When Ag2MgBr4 (silver magnesium bromide) (I-42m, #121) is calculated with r²SCAN+rVV10, the total magnetic moment is 0.00 μB per formula unit.
When Cs2Hg3Te4 (cesium mercury telluride) (P4_2/mcm, #132) is calculated with r²SCAN+rVV10, the total magnetic moment is 0.00 μB per formula unit.
When intermetallic RuCo2 (P-3m1, #164) is calculated with LDA (remark: not the ground state), the total magnetic moment is 2.32 μB per formula unit.
We ran revPBE+D3 on ordered scheelite-type Bi3FeMo2O12 (remark: D3 may have made this false; in its own antiferromagnetic order) and found that its total magnetic moment is 0.00 μB per formula unit.